First-principles data

DFT (r2SCAN) gives ScHf2N3 (Immm, orthorhombic) a polarization contrast in reflectance at 633 nm of 3 points and a CIELAB a* − b* of -43.7.